Calculated properties

* triclinic Fe(C3H6O)2(SCN)2 [P-1]: r2SCAN+rVV10 elastic constant C24 -1.0 GPa, elastic constant C25 -0.4 GPa, elastic constant C26 1.2 GPa, elastic constant C34 -0.2 GPa, elastic constant C35 1.9 GPa, elastic constant C36 -1.1 GPa
* SrB2S4 [Cccm]: r2SCAN elastic constant C11 171 GPa, elastic constant C12 20.3 GPa, elastic constant C13 19.6 GPa, elastic constant C22 75.1 GPa, elastic constant C23 28.1 GPa, elastic constant C33 74.6 GPa
* Pb8Cd(BO3)6 [R-3]: r2SCAN elastic constant C11 70.4 GPa, elastic constant C12 29.8 GPa, elastic constant C13 30.2 GPa, elastic constant C33 49.4 GPa, elastic constant C44 8.2 GPa, elastic constant C14 4.6 GPa
* monoclinic Ba2Zn3In2 [C2/m]: r2SCAN elastic constant C11 55.5 GPa, elastic constant C12 23.9 GPa, elastic constant C13 18.8 GPa, elastic constant C22 67.8 GPa, elastic constant C23 19.3 GPa, elastic constant C33 75.0 GPa
* tetragonal Ti2WCu [P4/mmm]: r2SCAN elastic constant C11 235 GPa, elastic constant C12 156 GPa, elastic constant C13 113 GPa, elastic constant C33 217 GPa, elastic constant C44 59.5 GPa, elastic constant C66 56.9 GPa
* hexagonal BaIrO3 [P6_3/mmc]: r2SCAN (remark: elastically unstable) elastic constant C11 126 GPa, elastic constant C12 81.4 GPa, elastic constant C13 44.1 GPa, elastic constant C33 281 GPa, elastic constant C44 -7.4 GPa
* tetragonal La4YAu5 [P4/mmm]: r2SCAN elastic constant C11 101 GPa, elastic constant C12 60.2 GPa, elastic constant C13 61.8 GPa, elastic constant C33 110 GPa, elastic constant C44 20.1 GPa, elastic constant C66 23.7 GPa
* monoclinic NaSCN·2H2O [C2/c]: r2SCAN+rVV10 elastic constant C11 58.5 GPa, elastic constant C12 16.5 GPa, elastic constant C13 8.7 GPa, elastic constant C22 36.8 GPa, elastic constant C23 11.5 GPa, elastic constant C33 25.7 GPa
* Sr2Ga [C2/m]: r2SCAN+rVV10 elastic constant C11 33.3 GPa, elastic constant C12 10.6 GPa, elastic constant C13 11.0 GPa, elastic constant C22 45.9 GPa, elastic constant C23 13.5 GPa, elastic constant C33 32.6 GPa
* rhombohedral MgSc2HfO6 [R3]: r2SCAN elastic constant C15 -6.0 GPa
* rhombohedral SrMg2Au2Ga2 [R-3m]: r2SCAN elastic constant C11 135 GPa, elastic constant C12 49.8 GPa, elastic constant C13 40.2 GPa, elastic constant C33 67.6 GPa, elastic constant C44 25.4 GPa, elastic constant C14 -2.2 GPa
* MgFeO(BO3) [Pnma]: r2SCAN+U elastic constant C11 307 GPa, elastic constant C12 82.1 GPa, elastic constant C13 102 GPa, elastic constant C22 244 GPa, elastic constant C23 91.5 GPa, elastic constant C33 315 GPa
* tetragonal CuNi3Se4 [P-4m2]: r2SCAN elastic constant C11 92.3 GPa, elastic constant C12 71.7 GPa, elastic constant C13 71.1 GPa, elastic constant C33 90.9 GPa, elastic constant C44 21.8 GPa, elastic constant C66 10.3 GPa
* rhombohedral LaHfAs2 [R-3m]: r2SCAN elastic constant C11 167 GPa, elastic constant C12 48.7 GPa, elastic constant C13 72.8 GPa, elastic constant C33 159 GPa, elastic constant C44 81.3 GPa, elastic constant C14 29.7 GPa
* orthorhombic Al4SnO7 [Pmn2_1]: r2SCAN elastic constant C44 23.0 GPa, elastic constant C55 30.1 GPa, elastic constant C66 46.5 GPa
* rhombohedral Cr2GeVS6 [R3]: r2SCAN elastic constant C11 167 GPa, elastic constant C12 56.8 GPa, elastic constant C13 64.8 GPa, elastic constant C33 151 GPa, elastic constant C44 66.8 GPa, elastic constant C14 -10.0 GPa
* orthorhombic TbPdGe2 [Immm]: r2SCAN elastic constant C11 180 GPa, elastic constant C12 59.2 GPa, elastic constant C13 90.2 GPa, elastic constant C22 223 GPa, elastic constant C23 67.4 GPa, elastic constant C33 160 GPa
* SrY2Si2S8 [Cc]: r2SCAN elastic constant C11 69.3 GPa, elastic constant C12 25.2 GPa, elastic constant C13 34.4 GPa, elastic constant C22 64.6 GPa, elastic constant C23 34.1 GPa, elastic constant C33 94.9 GPa
* cubic CsClO4 [F-43m]: r2SCAN elastic constant C11 29.5 GPa, elastic constant C12 5.6 GPa, elastic constant C44 5.0 GPa
* monoclinic ScZr3C4 [P2/c]: r2SCAN elastic constant C11 397 GPa, elastic constant C12 113 GPa, elastic constant C13 118 GPa, elastic constant C22 402 GPa, elastic constant C23 118 GPa, elastic constant C33 396 GPa
* petalite (LiAlSi4O10): r2SCAN elastic constant C46 -10.3 GPa
* tetragonal SrAgF4 [I4_1/a]: r2SCAN elastic constant C11 127 GPa, elastic constant C12 92.3 GPa, elastic constant C13 31.2 GPa, elastic constant C33 41.4 GPa, elastic constant C44 14.1 GPa, elastic constant C66 42.0 GPa
* rhombohedral SrLa2ZrO6 [R3]: r2SCAN elastic constant C15 9.4 GPa
* monoclinic MnVF4 [P2_1/c]: r2SCAN+U elastic constant C46 -24.6 GPa